{"formula": "Sc4LiB4O2N", "sg": "P-3m1", "xc": "DFT (PBEsol)", "cell volume V [Å³]": 242.9, "number of atoms in the cell": 24}
{"formula": "CsRbMnF5", "sg": "Pmmm", "xc": "r2SCAN meta-GGA", "cell volume V (Z = 1) [Å³]": 161.0}
{"formula": "UPS", "sg": "P4/nmm", "xc": "r²SCAN+rVV10", "cell volume V (6 atoms) [Å³]": 118.3, "volume per atom [Å³]": 19.71}
{"formula": "lithium hexafluorosilicate (Li2SiF6)", "sg": "R3", "xc": "r2SCAN meta-GGA", "cell volume V (hexagonal axes) [Å³]": 268.4, "number of formula units Z": 3}
{"formula": "Ca3C3Te", "sg": "P-6m2", "xc": "r2SCAN meta-GGA", "cell volume V [Å³]": 143.2, "number of atoms in the cell": 7}
{"formula": "tungsten tetrachloride (WCl4)", "sg": "C2/m", "xc": "revPBE+D3", "cell volume V (Z = 4) [Å³]": 454.8}
{"formula": "ZrC", "sg": "P63/mmc", "xc": "PET-MAD-S 1.6 (machine-learned potential)", "cell volume V (4 atoms) [Å³]": 62.38}
{"formula": "LaCoPt", "sg": "Imma", "xc": "PET-OMat-S (machine-learned potential)", "cell volume V (12 atoms) [Å³]": 254.8, "volume per atom [Å³]": 21.23}